{"formula": "Ag1 Cr1 Hf2", "sg": "P4/mmm", "xc": "WC", "remark": "doubtful: it includes the strain energy of another functional's geometry", "heat of formation [eV per atom]": 0.00}
{"formula": "Ca10 F2 O24 S3 Si3", "sg": "Pm", "xc": "r2SCAN", "heat of formation [eV per atom]": -2.98}
{"formula": "Cu1 Nb1 Ru2", "sg": "P4/mmm", "xc": "SOGGA", "heat of formation [eV per atom]": -0.07}
{"formula": "Al4 Ca2 Pd1 Zn3", "sg": "P-4m2", "xc": "r2SCAN", "heat of formation [eV per atom]": -0.41}
{"formula": "C2HAg2ClN2S2", "sg": "P21/c", "xc": "r2SCAN+rVV10", "heat of formation [eV per atom]": 0.01}
{"formula": "Ca3 Mn2 N4", "sg": "C2/m", "case": "ferromagnetic configuration", "xc": "WC", "remark": "doubtful: it includes the strain energy of another functional's geometry", "heat of formation [eV per atom]": -1.07}
{"formula": "C3 Si5", "sg": "I-42m", "xc": "PBEsol", "heat of formation [eV per atom]": 0.07}
{"formula": "Hf3N", "sg": "R-3c", "xc": "r2SCAN", "heat of formation [eV per atom]": -1.08}
{"formula": "I1 In1 O6 Ra1", "sg": "P312", "xc": "LDA", "remark": "doubtful: it includes the strain energy of another functional's geometry", "heat of formation [eV per atom]": -1.77}
{"formula": "B2 Ni1 O6 Si1", "sg": "R-3", "xc": "r2SCAN+U", "heat of formation [eV per atom]": -2.47}
{"formula": "Au2 Ba1 Ga3", "sg": "C2/m", "xc": "r2SCAN", "heat of formation [eV per atom]": -0.49}
{"formula": "ordered Ba0.5Sr0.5WO4", "sg": "I-4", "xc": "HSE06", "heat of formation [eV per atom]": -2.69}
{"formula": "ordered Mg0.5Cd0.5SnP2", "sg": "I-4", "xc": "PBEsol", "heat of formation [eV per atom]": -0.19}
{"formula": "Au1 La4 Rh1", "sg": "P4/mcc", "xc": "r2SCAN", "heat of formation [eV per atom]": -0.54}
{"formula": "Al4 Ni1 Pt2 Rh1", "sg": "Cmmm", "xc": "PBEsol", "heat of formation [eV per atom]": -0.89}
{"formula": "Mn4 O9 Ta2", "sg": "P-3c1", "xc": "r2SCAN+U", "heat of formation [eV per atom]": -2.62}
{"formula": "Y2Ti2GeSi", "sg": "P4mm", "xc": "r2SCAN", "heat of formation [eV per atom]": -0.76}
{"formula": "H2 O2 S1 Sc2 Se1", "sg": "Pm", "xc": "PBEsol", "heat of formation [eV per atom]": -1.94}
{"formula": "Cu1 Nb1 Ru2 Ta2", "sg": "P4mm", "xc": "HSE06", "heat of formation [eV per atom]": -0.25}
{"formula": "Cl3 La3 S1", "sg": "I4132", "xc": "r2SCAN+rVV10", "heat of formation [eV per atom]": -2.37}
{"formula": "As1 La1 O1", "sg": "Cmcm", "xc": "PBEsol", "heat of formation [eV per atom]": -2.34}
{"formula": "O6 Pb1 S1 Sr1", "sg": "P312", "xc": "PBEsol", "heat of formation [eV per atom]": -1.42}
{"formula": "fluorite calcium difluoride", "experimental value": "formation enthalpy -1219.6 kJ/mol (fluorite, 298.15 K)", "xc": "r2SCAN+D3", "heat of formation [eV per atom]": -4.29}
{"formula": "Gd2GePo", "sg": "R-3m", "xc": "r2SCAN+rVV10", "heat of formation [eV per atom]": -1.21}
{"formula": "Co2 Mn1 Ni2 Pt5", "sg": "P2/m", "xc": "PBEsol", "heat of formation [eV per atom]": -0.12}
{"formula": "Hf1 Lu1 N4 Ta1", "sg": "P21", "xc": "r2SCAN", "heat of formation [eV per atom]": -1.73}
{"formula": "W7Mo", "sg": "R-3m", "xc": "revTPSS", "heat of formation [eV per atom]": 0.00}
{"formula": "Fe1 Mn3 Ti2", "sg": "R-3m", "xc": "r2SCAN", "heat of formation [eV per atom]": -0.10}
{"formula": "Cs4TlI3Cl2", "sg": "P1", "xc": "r2SCAN", "heat of formation [eV per atom]": -1.81}
{"formula": "Au3 Ba2 Bi1 In4", "sg": "P-4m2", "xc": "r2SCAN", "heat of formation [eV per atom]": -0.60}
{"formula": "Br4 In1 K1 Tl2", "sg": "P2/m", "xc": "PET-MAD-S 1.6 (machine-learned potential)", "heat of formation [eV per atom]": -1.26}
{"formula": "TixZn1−xNiSb (x = 0.75)", "sg": "F-43m", "case": "statistically disordered mixed crystal", "xc": "r2SCAN", "heat of formation [eV per atom]": -0.52}